First-principles data

At the AM05 level, RbBrF2 in P6_3/mmc (biaxially strained by -1% in the (0001) plane) shows a lowest optical phonon frequency at Γ (imaginary shown as negative) of 12.68 1/cm.
According to r²SCAN+U, WTiCa2O6 in P2_1/c has a G of 87 GPa and a Young's modulus of 226 GPa.
According to AMSET without the carriers' screening of phonons (r²SCAN's bands fitted to HSE06's, with spin-orbit coupling), Bi2Sn2Ca7 in R-3m (temperature: 900, bands: hse06, carriers: holes, doping: 19) has a Seebeck coefficient calculated with AMSET at 900 K and a hole concentration of 10¹⁹ cm⁻³ of 461 μV K⁻¹, a (S²σ)_max for hole doping (AMSET, T = 900 K) of 3.6 μW/(cm K²), a maximum p-type power factor along the best axis at 900 K from AMSET of 4.9 μW/(cm K²), a p-type power factor anisotropy at 900 K (AMSET, best-axis peak over worst-axis value at the same doping) of 4.2 and a maximum p-type thermoelectric figure of merit at 900 K (assumed κL) of 0.30.
At the HSE06 hybrid DFT level, As on S's site in zinc-blende ZnS in F-43m shows a (2+/1+) thermodynamic transition level above the valence band edge of 0.09 eV, a (2+/1+) thermodynamic transition level below the conduction band edge of 3.28 eV, a (1+/0) thermodynamic transition level above the valence band edge of 0.49 eV, a (1+/0) thermodynamic transition level below the conduction band edge of 2.88 eV, a (0/1-) thermodynamic transition level above the valence band edge of 1.13 eV and a (0/1-) thermodynamic transition level below the conduction band edge of 2.24 eV.
According to PET-OMat-S (machine-learned potential), SrPd2As2 in I4/mmm has a lowest optical phonon frequency at Γ (imaginary shown as negative) of -32.90 1/cm.
At the r2SCAN meta-GGA level, HfCa4N4 in P-1 shows a static dielectric constant of 13.7.
At the r2SCAN meta-GGA level, PtYCa2O6 in P2_1/c shows a bulk modulus B0 of 152 GPa.
According to r2SCAN meta-GGA, InZn12 in I4/mmm has an atomic volume of 15.7 Å3/atom.
According to optB88-vdW, TiGe in Cmcm has a DOS near EF (about ±0.2 eV) of 0.571 states/eV per atom and a mean Fermi speed of 2.716 10⁵ m/s.
At the HSE06 hybrid DFT level, C12H16N6NiO2S2 in P-1 shows a theoretical lowest direct bandgap of 3.29 eV.
According to r²SCAN + SOC, holes in Ba4SbPO in I4mm (remark: The undoped crystal's own electrons and holes change the coefficient by 10 μV/K or more up to 10¹⁸ per cm³ at 900 K, and the second set's often at heavier doping and lower temperature too. Those values hang on the gap, and on giving electrons and holes the same relaxation time. r2SCAN usually makes a gap too narrow. HSE06 gives these bands a gap of 1.07 eV) has a thermopower at 300 K for a doping level of 1e+18 cm⁻³ of 386 μV K⁻¹, a thermopower at 300 K for a doping level of 1e+19 cm⁻³ of 199 μV K⁻¹, a thermopower at 300 K for a doping level of 1e+20 cm⁻³ of 71 μV K⁻¹ and a thermopower at 300 K for a doping level of 1e+21 cm⁻³ of 41 μV K⁻¹.
According to DFT (PBEsol), Sn7Pt4Mg in I-42m has a bulk modulus B0 of 105 GPa.
At the DD-r²SCANH level, Ba2TaNO3 in Cmcm shows a theoretical minimum direct band gap of 2.540 eV.
At the r2SCAN meta-GGA level, magnesium indate (MgIn2O4) in P2_1/m shows a D_calc of 5.644 g/cm^3, a mean nearest-neighbour distance of 2.040 Å, a length of lattice vector a of 6.655 Å, a b-axis length of 4.235 Å, a cell parameter along the c axis of 6.732 Å and a β angle of the conventional unit cell of 99.60 °.
According to r2SCAN meta-GGA, LaZn in Cmcm has a plasma energy of 3.45 eV, an rms band velocity at the Fermi level of 3.65 ×10⁵ m/s, a ρ·λ of 16.0 ×10⁻¹⁶ Ω m², a minimum plasma frequency of 2.57 eV, a maximum plasma frequency of 4.14 eV and a figure of merit ρλ along the optimal transport axis of 11.4 ×10⁻¹⁶ Ω m².
At the r²SCAN with HSE06 band edges level, Sc_Mg in MgCsH3 in R-3m (equilibrated with the material's decomposition phases, lattice site 6c (0, 0, 0.38)) shows a defect formation enthalpy with the Fermi energy at midgap of 0.52 eV.
At the r²SCAN+rVV10 level, Zn3O5C in P2_1 shows a magnetic moment per atom of 0.00 μB per atom.
At the r²SCAN+rVV10 level, the (0 4 1) surface of HfGeTe4 in Cmc2_1 shows a surface formation energy of 0.27 J m⁻².
At the DFT (PBEsol) level, GaCaSi in Imma shows an electron-phonon coupling constant λ of 0.466 and a conduction-electron mean free path at 300 K of 8.707 nm.
According to the Boltzmann equation for a metal (r²SCAN, scaled by Ziman's formula, with PBEsol's spin-orbit correction), In2AsTe in R-3m (spin-orbit: if heavy) has an electrical resistivity due to phonon scattering at 77 K in the Ziman approximation, using r2SCAN with any correction for spin-orbit interaction of 2.34 μΩ cm.
According to GFN1-xTB (tight binding), As substituting for Se in NbW3S6Se2 in Imm2 (1 in 4) has a DOS near EF (about ±0.4 eV) of 0.607 states/eV per atom.
At the HSE06+D3 level, AlB2-type uranium diboride (remark: in its own antiferromagnetic order) shows a magnetic moment per atom of 0.00 μB per atom.
At the r2SCAN meta-GGA level, Ac2AsH3 in C2/m shows an energy above the convex hull of 45 meV per atom, a cohesive energy of the solid of 3.82 eV atom⁻¹, a D_calc of 7.58 g/cm^3 and a ΔEf with SOC of -0.999 eV atom⁻¹.
According to r2SCAN meta-GGA, Zn5CuZr6 in Immm has a bulk modulus B0 of 115 GPa.